Computed values

r2SCAN predicts that BaCa3F8 in Pm-3m (at 300 K) has a 50% thermal conductivity accumulation frequency at 100 nm grain size of 73 cm⁻¹ and a 90% thermal conductivity accumulation frequency at 100 nm grain size of 216 cm⁻¹.

r2SCAN predicts that La5Si2BO13 in Pm, No. 6 has a conduction-band density-of-states effective mass of 15 m_e, an electron effective density of states (Nc) at 300 K of 1.4e+21 cm⁻³, an energy separation to the next conduction band of 0.02 eV, a hole effective mass of 5.8 m_e, a hole density-of-states effective mass of 7.1 m_e and an effective density of states in the valence band at 300 K of 4.8e+20 cm⁻³.

r2SCAN gives Sr2Ir3Ga9 in C2/c, No. 15 an EFG Vzz (Sr) of -0.83 ×10²¹ V/m², an EFG asymmetry (Sr) of 0.69, an unsigned quadrupole coupling constant (QCC) of Sr of 6.14 MHz and a highest ν_NQR(Sr) of 0.983 MHz.

r2SCAN gives Ti2CoCu in P4/mmm a compression modulus of 150 GPa.

HSE06 with spin–orbit coupling gives conduction-band electrons in Sr3Ga3TaSi2O14 in P321, No. 150 a Seebeck coefficient S at T = 600 K and doping concentration 1e+18 cm⁻³ of -549 uV/K, a Seebeck coefficient S at T = 600 K and doping concentration 1e+19 cm⁻³ of -353 uV/K, a Seebeck coefficient S at T = 600 K and doping concentration 1e+20 cm⁻³ of -176 uV/K and a Seebeck coefficient S at T = 600 K and doping concentration 1e+21 cm⁻³ of -63 uV/K.

HSE06 gives MgCdHg4Te6 in P3m1, No. 156 ((0001) plane strained biaxially by +1.5%) a calculated energy band gap of 0.4 eV.

r2SCAN+rVV10 predicts that SbNS2Cl8 in P21/c has an average QTAIM charge of Sb of 2.36 e, an average QTAIM charge of N of -1.55 e, an average QTAIM charge of S of 1.32 e and an average QTAIM charge of Cl of -0.43 e.

r2SCAN predicts that PdAg5Au2 in Cm, No. 8 has an elastic constant C11 of 190 GPa, an elastic constant C12 of 85.3 GPa, an elastic constant C13 of 87.0 GPa, an elastic constant C22 of 182 GPa, an elastic constant C23 of 108 GPa and an elastic constant C33 of 177 GPa.